DFT results

orthorhombic Zn11Ca3 (Immm)
functional: GGA-PBEsol
cell volume: 493.4 Å³
number of formula units Z: 2
volume per atom: 17.62 Å³

orthorhombic Al4CuNi (Cmmm)
functional: PET-OMat-S (machine-learned potential)
cell volume: 187.4 Å³
number of formula units Z: 2
volume per atom: 15.61 Å³

NaBaSb (Pnma)
functional: r2SCAN+rVV10
cell volume: 414.0 Å³
number of formula units Z: 4

rhombohedral TaHfC2 (R-3m)
functional: GGA-PBEsol
cell volume (hexagonal axes, 12 atoms): 138.2 Å³
volume per atom: 11.52 Å³

tetragonal BeMoSi (P4/nmm)
functional: r²SCAN
cell volume (6 atoms): 77.76 Å³
volume per atom: 12.96 Å³

orthorhombic Al2Ni (Cmmm)
functional: r²SCAN
cell volume: 156.3 Å³
number of formula units Z: 4

cubic Ga3Sc (Fm-3m)
functional: DFT-LDA
cell volume: 277.1 Å³
number of formula units Z: 4

In2AlN3 (Cmc21)
functional: PBEsol+D3(BJ)
cell volume: 324.8 Å³
number of atoms in the cell: 24

trigonal Mo3NbC2N2 (P3m1)
functional: MACE-MPA-0 (machine-learned potential)
cell volume: 84.00 Å³
number of atoms in the cell: 8

tetragonal Bi2SbO2S2F (I4mm)
functional: r2SCAN+rVV10
cell volume: 291.5 Å³
number of formula units Z: 2
volume per atom: 18.22 Å³

NbMnB2 (Amm2)
functional: GGA-PBE
cell volume (8 atoms): 80.28 Å³

NaBrO3 (P213)
functional: vdW-DF3-opt2
cell volume (20 atoms): 295.2 Å³

tetragonal CuRh4Ni3 (P-4m2)
functional: GGA-PBE
cell volume: 101.4 Å³
number of formula units Z: 1

tetragonal Ru4WSc2Lu (P4/mmm)
functional: r²SCAN
cell volume (8 atoms): 131.3 Å³

orthorhombic Ir5NbTa3 (Imm2)
functional: r²SCAN
cell volume (18 atoms): 284.7 Å³

tetragonal Al4NiSi (P4/mmm)
functional: r²SCAN
cell volume: 97.51 Å³
number of atoms in the cell: 6

orthorhombic RhTi3B4 (Pmmm)
functional: GGA-PBE
cell volume (8 atoms): 81.28 Å³
volume per atom: 10.16 Å³

tetragonal Ag2KSbS4 (I-42m)
functional: vdW-DF-cx
cell volume: 392.5 Å³
number of formula units Z: 2

trigonal AlB2N3 (P3m1)
functional: PET-OMAD-S (machine-learned potential)
cell volume: 44.30 Å³
number of formula units Z: 1

tetragonal Hf3Ba4O10 (I4/mmm)
functional: r²SCAN
cell volume: 521.3 Å³
number of atoms in the cell: 34

monoclinic AlNiPt2Co2 (C2/m)
functional: MACE-MPA-0 (machine-learned potential)
cell volume (Z = 2): 157.4 Å³

orthorhombic AlMn2Si (Immm)
functional: r²SCAN
cell volume (Z = 2): 98.92 Å³

hexagonal Sc2SeTe2 (P-6m2)
functional: PET-OMAD-S (machine-learned potential)
cell volume: 147.4 Å³
number of atoms in the cell: 5

rhombohedral Sn2V3Nb3 (R32)
functional: MACE-MPA-0 (machine-learned potential)
cell volume (hexagonal axes, Z = 3): 418.0 Å³

hexagonal AlCo5 (P-62m)
functional: r²SCAN
cell volume: 66.54 Å³
number of atoms in the cell: 6
volume per atom: 11.09 Å³

orthorhombic ordered NiGe0.5Si0.5 (Pmc21)
functional: PET-MAD-S 1.6 (machine-learned potential)
cell volume: 100.9 Å³
number of atoms in the cell: 8
volume per atom: 12.62 Å³

orthorhombic LaGeNO2 (I212121)
functional: SevenNet-l3i5 (machine-learned potential)
cell volume: 241.7 Å³
number of atoms in the cell: 20

monoclinic Ga2Ni5Sr7O20 (C2)
functional: r2SCAN+U
cell volume: 822.1 Å³
number of formula units Z: 2
volume per atom: 12.09 Å³

Zr2GaC (P63/mmc)
functional: GGA-PBEsol
cell volume: 132.6 Å³
number of atoms in the cell: 8

monoclinic BiSnGa2 (P21/m)
functional: r2SCAN+rVV10
cell volume: 199.2 Å³
number of atoms in the cell: 8
volume per atom: 24.90 Å³

orthorhombic PtFr2Te2 (Immm)
functional: optB86b-vdW
cell volume: 388.3 Å³
number of atoms in the cell: 10
volume per atom: 38.83 Å³

tetragonal Zr4CN (I-4m2)
functional: GGA-PBEsol
cell volume: 197.7 Å³
number of formula units Z: 2
volume per atom: 16.48 Å³